DFT results

FePd5Cu4 (P4/mmm) was studied in DFT-r2SCAN, where its total magnetic moment equals 4.02 μB per formula unit.